Simulation summary

Calculations on Li$_{4}$Bi$_{3}$SbSe$_{8}$ (No. 156) with DD-r²SCANH with spin-orbit coupling yield a calculated band gap E$_{g}$ of 1.26 eV.

With DFT-HSE06, we obtain for a random alloy of Sn$_{0.929}$S$_{0.071}$O$_{2}$ (No. 136) a calculated band gap including spin-orbit coupling of 2.16 eV.

Calculations on SbSiSe$_{4}$ (No. 12) with r²SCAN+rVV10 yield a ρ$_{calc}$ of 4.67 g cm⁻³, an energy above the lowest-energy combination of other phases of 57 meV atom⁻¹ and an atomization energy per atom of 3.39 eV atom⁻¹.

Calculations on SrPtO3 (Imma) with DFT-PBEsol yield a lowest ω$_{opt}$(Γ) (< 0 if imaginary) of 57.19 1/cm.

Calculations on Co on Ti's site in Sr6TiO8 (Fm-3m) (in the growth that favours it most) with r²SCAN with HSE06 band edges (remark: further charges may be stable) yield a ΔE$_{f}$(q = -3) with the Fermi energy at the VBM of 10.18 eV.

With DFT-r2SCAN, we obtain for Ni$_{6}$ZnIn (No. 123) a magnetic moment of 0.30 Bohr magnetons per atom.

Calculations on NaCuS (P63/mmc) with DFT-r2SCAN (remark: without LO-TO splitting) yield a highest Γ-point phonon frequency of 271 1/cm.

With BLYP, we obtain for CsLi2VO4 (I-42m) a CBM effective mass of 2.97 m_e.

With DD-RSH-CAM, we obtain for a hydrogen interstitial defect in Bi$_{2}$Ti$_{4}$O$_{11}$ (No. 15) a (+/0) donor level above the valence band of 3.90 eV and a (0/-) acceptor level above the valence band of 4.27 eV.

With DFT-r2SCAN, we obtain for the (010) face of LiPoO$_{2}$Br (No. 11) (4.1 Å film) a mean nearest-neighbour (NN) spacing of 2.050 Å, a geometric slab thickness excluding atomic radii of 2.460 Å and a minimum atomic pair distance r$_{min}$ of 1.867 Å.

With r²SCAN+rVV10 with HSE06 band edges, we obtain for P63/mmc WS2(0001) on R-3m Bi2GeTe4(0001) a valence band offset of WS$_{2}$ with respect to Bi$_{2}$GeTe$_{4}$ of -0.394 eV.

Calculations on the (101) face of Nb$_{3}$Si$_{2}$ (No. 127) (10.8 Å film) with mBEEF yield an average DOS within approximately ±0.2 eV of the Fermi level of 0.547 states/eV per atom.

Calculations on LiPbI3 (P21/m) with DFT-r2SCAN yield a formation energy per atom of -1.00 eV atom⁻¹.

With DFT-r2SCAN, we obtain for MnRhP (No. 62) a Rh–P nearest-neighbor distance of 2.29 Å and a Mn–P nearest-neighbor distance of 2.50 Å.

With r²SCAN+rVV10, we obtain for Rb$_{4}$PaU$_{3}$Te$_{8}$ (No. 166) a magnetic moment of 0.69 Bohr magnetons per atom.

Calculations on SrMoF$_{7}$ (No. 4) with r²SCAN+U yield an electric field gradient V$_{zz}$ at Sr of 1.83 ×10²¹ V/m², a Sr-site field-gradient asymmetry parameter of 0.74, an absolute value of the nuclear quadrupole coupling constant of strontium of 13.5 MHz, a position of the highest-frequency peak in the strontium NQR spectrum of 2.14 MHz, an electric field gradient V$_{zz}$ at Mo of 18.5 ×10²¹ V/m² and a Mo-site field-gradient asymmetry parameter of 0.61.